First-principles data

According to r2SCAN shifted to the HSE06 gap+SOC, PaOSeCl (#160) has an ordinary refractive index at 589 nm of 3.46 and a refractive index along the c axis at 589 nm of 2.80.